Computed values

| formula | space group | method | result |
|---|---|---|---|
| cobalt gallium tin telluride (CoGaSn<sub>2</sub>Te) | P4/mmm, tetragonal | DFT (r2SCAN) | NN Co–Ga separation 2.32 Å; NN Co–Sn separation 2.49 Å; NN Sn–Te separation 3.40 Å |
| cesium sodium aluminum bromide (Cs<sub>2</sub>NaAlBr<sub>6</sub>) | P-3m1, trigonal | r²SCAN+rVV10 | NN Al–Br separation 2.53 Å; NN Na–Br separation 2.83 Å; NN Cs–Br separation 3.75 Å |
| LaY<sub>3</sub>(BO<sub>3</sub>)<sub>4</sub> | R32, rhombohedral | DFT (r2SCAN) | NN B–O separation 1.37 Å; NN Y–O separation 2.24 Å; NN La–O separation 2.50 Å |
| CaAg2RhF8 | P2/m | DFT (r2SCAN) | NN Rh–F separation 1.95 Å; NN Ca–F separation 2.23 Å; NN Ag–F separation 2.25 Å |
| K<sub>2</sub>PuI<sub>4</sub>Cl<sub>2</sub> | C2/m, monoclinic | r²SCAN+U | NN Pu–Cl separation 2.59 Å; NN Pu–I separation 3.01 Å; NN K–Cl separation 3.17 Å |
| Ag<sub>3</sub>Zn<sub>6</sub>Al intermetallic | P2<sub>1</sub>/m, monoclinic | DFT (r2SCAN) | nearest-neighbour spacing d(Zn–Zn) 2.69 Å; NN Ag–Zn separation 2.70 Å; NN Ag–Al separation 2.72 Å |
| LaZn<sub>2</sub>Sn<sub>2</sub> intermetallic | Cmcm, orthorhombic | DFT (r2SCAN) | nearest-neighbour spacing d(Zn–Zn) 2.60 Å; NN Zn–Sn separation 2.79 Å; nearest-neighbour spacing d(Sn–Sn) 3.15 Å; NN La–Sn separation 3.26 Å |
| Sc<sub>3</sub>Zr<sub>3</sub>In intermetallic | P6<sub>3</sub>/m, hexagonal | DFT (r2SCAN) | NN Sc–Zr separation 3.11 Å; NN Sc–In separation 3.18 Å |
| GdYCF<sub>2</sub> | P3m1, trigonal | DFT (r2SCAN) | NN Y–F separation 2.37 Å; NN Gd–F separation 2.43 Å; NN Gd–C separation 2.53 Å |
| lithium neptunium selenide (LiNpSe<sub>2</sub>) | R-3m, rhombohedral | DFT (r2SCAN) | NN Li–Se separation 2.89 Å; NN Np–Se separation 2.94 Å |
| hexagonal YMn2Al9 intermetallic | P6/mmm | DFT (r2SCAN) | NN Mn–Al separation 2.50 Å; nearest-neighbour spacing d(Y–Y) 3.02 Å |
| C<sub>14</sub>H<sub>14</sub>Cl<sub>2</sub>HgN<sub>2</sub>O | P-1, triclinic | r²SCAN+rVV10 | NN H–C separation 1.08 Å; NN N–C separation 1.28 Å; NN C–O separation 1.33 Å; nearest-neighbour spacing d(C–C) 1.38 Å; NN N–Hg separation 2.22 Å; NN Hg–Cl separation 2.38 Å |
| gold bismuth telluride (Au<sub>2</sub>BiTe) | R-3m, rhombohedral | r²SCAN+rVV10 | NN Au–Te separation 2.87 Å; NN Au–Bi separation 2.93 Å |
| Ca3ScHf2P6 | C2/m | DFT (r2SCAN) | NN Hf–P separation 2.64 Å; NN Sc–P separation 2.68 Å; NN Ca–P separation 2.86 Å |
| SrLu2F8 | C2/m | DFT (r2SCAN) | NN Lu–F separation 2.20 Å; NN Sr–F separation 2.53 Å |
| Co<sub>3</sub>(P<sub>2</sub>O<sub>7</sub>)<sub>2</sub> | P-1, triclinic | r²SCAN+U | NN P–O separation 1.48 Å; NN Co–O separation 1.84 Å |
| Ba<sub>4</sub>SrAu intermetallic | P2<sub>1</sub>/m, monoclinic | DFT (r2SCAN) | NN Ba–Au separation 3.28 Å; NN Ba–Sr separation 4.09 Å |
| C<sub>20</sub>H<sub>24</sub>CuN<sub>18</sub>O<sub>8</sub> | P-1, triclinic | r²SCAN+rVV10 | NN O–H separation 0.97 Å; NN C–H separation 1.08 Å; NN O–N separation 1.25 Å; nearest-neighbour spacing d(N–N) 1.28 Å; NN C–N separation 1.32 Å; nearest-neighbour spacing d(C–C) 1.39 Å |
| Mn<sub>3</sub>Ni<sub>12</sub>Sn intermetallic | P4/mmm, tetragonal | DFT (r2SCAN) | nearest-neighbour spacing d(Ni–Ni) 2.49 Å; NN Mn–Ni separation 2.50 Å; NN Ni–Sn separation 2.55 Å |
| lithium cerium plutonium sulfide (LiCePu<sub>2</sub>S<sub>4</sub>) | P2/m, monoclinic | DFT (r2SCAN) | NN Li–S separation 2.79 Å; NN Pu–S separation 2.81 Å; NN Ce–S separation 2.84 Å |
| yttrium rhodium germanide (Y<sub>3</sub>Rh<sub>7</sub>Ge<sub>4</sub>) | C2/m, monoclinic | DFT (r2SCAN) | NN Rh–Ge separation 2.45 Å; NN Y–Ge separation 2.88 Å; NN Y–Rh separation 2.92 Å |
| Ca6Tc2N6H | R-3 | DFT (r2SCAN) | NN Tc–N separation 1.90 Å; NN Ca–N separation 2.40 Å; NN Ca–H separation 2.67 Å |
| potassium tungsten chloride (KW<sub>3</sub>Cl<sub>9</sub>) | P-31m, trigonal | r²SCAN+U | NN W–Cl separation 2.43 Å; NN K–Cl separation 3.33 Å |
| Ti<sub>3</sub>Nb<sub>3</sub>Pt<sub>2</sub> intermetallic | R32, rhombohedral | DFT (r2SCAN) | NN Ti–Nb separation 2.55 Å; NN Ti–Pt separation 2.82 Å |
| orthorhombic perovskite CaCoO<sub>3</sub> | - | r²SCAN+U | NN Co–O separation 1.78 Å; NN Ca–O separation 2.28 Å |
| C9H12N2O3S | P-1 | r²SCAN+rVV10 | NN H–O separation 1.03 Å; NN H–N separation 1.04 Å; NN C–H separation 1.08 Å; NN C–N separation 1.16 Å; NN C–O separation 1.24 Å; nearest-neighbour spacing d(C–C) 1.39 Å |
| YbPtGa intermetallic | Pnma, orthorhombic | DFT (r2SCAN) | NN Pt–Ga separation 2.59 Å; NN Yb–Pt separation 2.91 Å |
| C<sub>12</sub>H<sub>10</sub>Cl<sub>2</sub>N<sub>6</sub>S<sub>2</sub>Zn | C2/c, monoclinic | r²SCAN+rVV10 | NN N–H separation 1.02 Å; NN C–H separation 1.08 Å; NN C–N separation 1.34 Å; NN N–S separation 1.61 Å; NN Zn–N separation 2.06 Å; NN Zn–Cl separation 2.24 Å |
| Y5Rh3 | P-1 | DFT (r2SCAN) | NN Y–Rh separation 2.71 Å |
| lanthanum chromite | Imma, orthorhombic | r²SCAN+U | NN Cr–O separation 1.97 Å; NN La–O separation 2.40 Å |
| MgZn intermetallic | Pmma, orthorhombic | DFT (r2SCAN) | NN Mg–Zn separation 2.81 Å |
| Y6RuRh5 | Cmmm | DFT (r2SCAN) | NN Y–Ru separation 2.94 Å; NN Y–Rh separation 2.95 Å |